Simulation summary

DFT (r2SCAN) gives W3CoB (Cmcm) a crystallographic density Dx of 15.70 g cm⁻³, an energy relative to competing phases of 307 meV atom⁻¹, a cohesion energy of 6.88 eV atom⁻¹ and a DOS(EF) of 0.53 per eV per atom. DFT (r2SCAN) predicts that YbNi2Sn (Fm-3m) has a crystallographic density Dx of 10.42 g cm⁻³, an energy relative to competing phases of 121 meV atom⁻¹, a cohesion energy of 3.98 eV atom⁻¹ and a DOS(EF) of 1.80 per eV per atom.